With r²SCAN, we obtain for InGaWO6 [P-31c, no. 163] a mean Bader basin volume (In) of 11.8 Å³, a mean Bader basin volume (Ga) of 6.8 Å³, a mean Bader basin volume (W) of 8.5 Å³ and a mean Bader basin volume (O) of 12.5 Å³.